First-principles data

compound, space group, theory, result
orthorhombic Na4KI5, Immm, HSE06, conventional cell volume 730.0 Å³; number of formula units Z 2
rhombohedral GaCdSbTe, R3m, r2SCAN, cell volume (hexagonal axes) 382.3 Å³; number of formula units Z 3